compound & symmetry & theory & result \\
\hline
InPO4·H2O & P-1 & r²SCAN & mean force-constant self-term for In 277 N/m; mean force-constant self-term for H 251 N/m; mean force-constant self-term for P 1001 N/m; mean force-constant self-term for O 389 N/m \\
MgAl2VO6 & P1 & r²SCAN+U & mean force-constant self-term for Mg 194 N/m; mean force-constant self-term for Al 298 N/m; mean force-constant self-term for V 437 N/m; mean force-constant self-term for O 259 N/m \\
lithium orthotellurate & R-3 & r²SCAN & mean force-constant self-term for Li 74 N/m; mean force-constant self-term for Te 801 N/m; mean force-constant self-term for O 215 N/m \\
K2WBr6 & I4/m & r²SCAN+U+rVV10 & mean force-constant self-term for K 18 N/m; mean force-constant self-term for W 247 N/m; mean force-constant self-term for Br 73 N/m \\
terbium(III) phosphate & I4_1/amd & r²SCAN & mean force-constant self-term for Tb 263 N/m; mean force-constant self-term for P 1008 N/m; mean force-constant self-term for O 342 N/m \\
IrSi3As2 & P1 & r²SCAN & mean force-constant self-term for Ir 261 N/m; mean force-constant self-term for Si 214 N/m; mean force-constant self-term for As 208 N/m \\
Sc3SnB & Pm-3m & r²SCAN & mean force-constant self-term for Sc 126 N/m; mean force-constant self-term for Sn 73 N/m; mean force-constant self-term for B 177 N/m \\
Ca6N2Se3 & R-3c & r²SCAN & mean force-constant self-term for Ca 101 N/m; mean force-constant self-term for N 140 N/m; mean force-constant self-term for Se 72 N/m \\
orthorhombic silicon(IV) selenide & - & r²SCAN+rVV10 & mean force-constant self-term for Si 256 N/m; mean force-constant self-term for Se 148 N/m \\
BaAlSiH & P3m1 & r²SCAN & mean force-constant self-term for Ba 79 N/m; mean force-constant self-term for Al 142 N/m; mean force-constant self-term for Si 118 N/m; mean force-constant self-term for H 65 N/m \\
scandium(III) iodide & R-3 & r²SCAN+rVV10 & mean force-constant self-term for Sc 107 N/m; mean force-constant self-term for I 62 N/m \\
La(SH)3 & P6_3/m & r²SCAN & mean force-constant self-term for La 124 N/m; mean force-constant self-term for H 146 N/m; mean force-constant self-term for S 200 N/m \\
Mg4FeO5 & P-1 & r²SCAN+U & mean force-constant self-term for Mg 183 N/m; mean force-constant self-term for Fe 182 N/m; mean force-constant self-term for O 187 N/m \\
Ti4GeC3 MAX phase & - & r²SCAN & mean force-constant self-term for Ti 276 N/m; mean force-constant self-term for Ge 107 N/m; mean force-constant self-term for C 257 N/m \\
BaAu2GeSe2S2 & C2 & r²SCAN+rVV10 & mean force-constant self-term for Ba 46 N/m; mean force-constant self-term for Au 112 N/m; mean force-constant self-term for Ge 227 N/m; mean force-constant self-term for Se 129 N/m; mean force-constant self-term for S 136 N/m \\
Ag2TiI6O18 & R-3 & r²SCAN & mean force-constant self-term for Ag 25 N/m; mean force-constant self-term for Ti 302 N/m; mean force-constant self-term for I 543 N/m; mean force-constant self-term for O 204 N/m \\
Ba2Cu2AlF12 & P-1 & r²SCAN & mean force-constant self-term for Ba 77 N/m; mean force-constant self-term for Cu 316 N/m; mean force-constant self-term for Al 361 N/m; mean force-constant self-term for F 117 N/m \\
BaInCrF6 & P3m1 & r²SCAN+U & mean force-constant self-term for Ba 69 N/m; mean force-constant self-term for In 40 N/m; mean force-constant self-term for Cr 455 N/m; mean force-constant self-term for F 101 N/m \\
CaCo2Si2 & I4/mmm & r²SCAN & mean force-constant self-term for Ca 104 N/m; mean force-constant self-term for Co 218 N/m; mean force-constant self-term for Si 195 N/m \\
Ba3CrZr2O9 & C2/m & r²SCAN+U & mean force-constant self-term for Ba 112 N/m; mean force-constant self-term for Cr 323 N/m; mean force-constant self-term for Zr 337 N/m; mean force-constant self-term for O 160 N/m \\
Ca5Ge3H & I4/mcm & r²SCAN & mean force-constant self-term for Ca 64 N/m; mean force-constant self-term for Ge 75 N/m; mean force-constant self-term for H 42 N/m \\
HoWO4Cl & C2/m & r²SCAN & mean force-constant self-term for Ho 193 N/m; mean force-constant self-term for W 1066 N/m; mean force-constant self-term for O 285 N/m; mean force-constant self-term for Cl 70 N/m \\
Sn7Te10 & R-3m & r²SCAN+rVV10 & mean force-constant self-term for Sn 71 N/m; mean force-constant self-term for Te 68 N/m \\
CoFeTa4O12 & Cmmm & r²SCAN+U & mean force-constant self-term for Co 147 N/m; mean force-constant self-term for Fe 141 N/m; mean force-constant self-term for Ta 447 N/m; mean force-constant self-term for O 227 N/m \\